Computed values

When valence-band holes in tetragonal DyBi<sub>2</sub>O<sub>4</sub>I (P4/mmm, tetragonal) is calculated with DFT-HSE06, the absolute Seebeck coefficient S(T = 600 K) at doping level N = 1e+18 cm⁻³ is 671 μV/K, the absolute Seebeck coefficient S(T = 600 K) at doping level N = 1e+19 cm⁻³ is 473 μV/K, the absolute Seebeck coefficient S(T = 600 K) at doping level N = 1e+20 cm⁻³ is 276 μV/K and the absolute Seebeck coefficient S(T = 600 K) at doping level N = 1e+21 cm⁻³ is 105 μV/K.